{"formula": "Ta2ReMn", "sg": "No. 225", "xc": "r2SCAN+rVV10", "cell volume [Å³]": 242.6, "number of formula units Z": 4}